Calculated properties

- YIrSn (Pnma), Cu_Ir, 1-in-8 replacement: DFT (r2SCAN) substitution energy 0.9 eV
- α-iron disilicide, vanadium atom occupying a Si lattice site, 1-in-16 replacement: r2SCAN+SOC substitution energy 1.0 eV
- enargite-type copper selenophosphate, I_Se (site 3 of 3), 1-in-16 replacement: PET-MAD-S 1.6 (machine-learned potential) substitution energy 0.7 eV
- Ni₇Al (Fm3̄m), Zn_Al, 1-in-4 replacement: BEEF-vdW substitution energy 1.1 eV
- ScNi₂B (P3₂12), Ag_Ni, 1-in-18 replacement: r2SCAN+rVV10 substitution energy 1.7 eV
- TaNbCo₅Ni (P4/mmm), Fe_Co (next to 8 Co and 4 Nb), 1-in-20 replacement: BEEF-vdW (remark: doubtful: it includes the strain energy of another functional's geometry) substitution energy -0.1 eV
- CrZnSF₅ (P1), Al_Zn (4-fold site), 1-in-4 replacement: rMS-RPBEl (remark: doubtful: it includes the strain energy of another functional's geometry) substitution energy -3.7 eV
- Nb2Fe (I4/mcm), Co substituting for Fe, 1 in 8: SevenNet-l3i5 (machine-learned potential) substitution energy -0.4 eV
- Hf6NiTe2 (P31m), Se substituting for Te, 1 in 6: DFT (r2SCAN) substitution energy -0.6 eV
- ordered Hg₀.₄Zn₀.₆Se₀.₆Te₀.₄ (Cm), Fe_Zn (site 1 of 3), 1-in-9 replacement: PET-OMat-S+D3(BJ) (machine-learned potential) substitution energy 1.3 eV
- Al2SSe2 (I41md), Cl substituting for S, 1 in 6: DFT (r2SCAN) substitution energy 1.6 eV
- CaCuIn₂ (Cmcm), Sr_Ca, 1-in-8 replacement: hybrid DFT (HSE06) substitution energy 0.1 eV
- W₂AgCuAl₈ (P312), Nb_W (next to 9 Al and 3 Cu), 1-in-6 replacement: hybrid DFT (HSE06) substitution energy -0.6 eV
- In₆AlP₃As₄ (Cm), Si_As (site 4 of 4), 1-in-12 replacement: AM05 (remark: doubtful: it includes the strain energy of another functional's geometry) substitution energy 1.0 eV
- ordered Hf₀.₆Zr₀.₂Ti₀.₂N (R3m), Se_N (site 2 of 5), 1-in-20 replacement: r2SCAN+rVV10+SOC (remark: doubtful: it includes the strain energy of another functional's geometry) substitution energy 5.3 eV
- AgCd₂GaS₂Se₂ (Cm), Cl_Se (next to 3 Cd and 1 Ga), 1-in-8 replacement: DFT (PBEsol) substitution energy -0.1 eV